When NbTi$_{2}$Zr$_{3}$N$_{6}$ (space group C2/m, #12) is calculated with SevenNet-0 (machine-learned potential), the conventional cell volume is 271.8 Å³, the number of formula units Z is 2 and the volume per atom is 11.33 Å³.
When Bi$_{3}$Ir$_{4}$SbSe$_{4}$ (space group R3, #146) is calculated with r²SCAN, the volume of the unit cell (hexagonal axes) is 757.5 Å³ and the number of atoms in the cell is 36.
We ran MACE-MPA-0 (machine-learned potential) on pyrite-type SnO$_{2}$ and found that its volume of the conventional unit cell (Z = 4) is 137.2 Å³.
When Sr$_{6}$N$_{2}$OF$_{3}$ (space group C2/m, #12) is calculated with PBEsol, the cell volume V (24 atoms) is 436.2 Å³.
We ran r2SCAN+rVV10 on ZnLi$_{2}$SiS$_{4}$ (space group Pc, #7) and found that its unit cell volume is 306.7 Å³ and its number of atoms in the cell is 16.
We ran r2SCAN+rVV10 on PbSrSe$_{2}$ (space group I4$_{1}$/amd, #141) and found that its volume of the conventional unit cell is 475.8 Å³, its number of formula units Z is 4 and its volume per atom is 29.74 Å³.
We ran r²SCAN on AlCa$_{2}$ (space group I4/mmm, #139) and found that its volume of the conventional unit cell is 187.3 Å³, its number of atoms in the cell is 6 and its volume per atom is 31.21 Å³.
When CuAl2PSe2 (space group F222) is calculated with BEEF-vdW, the unit cell volume is 528.8 Å³ and the number of formula units Z is 4.
When wolframite-type MgMoO4 (space group P2/c) is calculated with r²SCAN, the unit cell volume (Z = 2) is 130.6 Å³.
When SnHfGe$_{4}$Si$_{2}$O$_{16}$ (space group C2/m, #12) is calculated with PBEsol, the volume of the conventional unit cell is 466.1 Å³ and the number of atoms in the cell is 48.
We ran PBEsol on Ga$_{2}$In$_{3}$BP$_{6}$ (space group P3m1, #156) and found that its volume of the unit cell (12 atoms) is 255.1 Å³.
We ran PBEsol on Hg$_{3}$BeS$_{4}$ (space group P-43m, #215) and found that its conventional cell volume (Z = 1) is 175.5 Å³.
When perovskite WLaN$_{3}$ is calculated with r²SCAN, the unit cell volume (hexagonal axes) is 389.1 Å³ and the number of atoms in the cell is 30.
When MoGe (space group P-6m2, #187) is calculated with LDA, the volume of the conventional unit cell (Z = 1) is 30.40 Å³ and the volume per atom is 15.20 Å³.
We ran r²SCAN on GaAg$_{2}$BO$_{4}$ (space group I-4, #82) and found that its unit cell volume (16 atoms) is 179.8 Å³.
When AlAgLaSi$_{2}$ (space group I4mm, #107) is calculated with BLYP, the unit cell volume is 219.2 Å³ and the number of atoms in the cell is 10.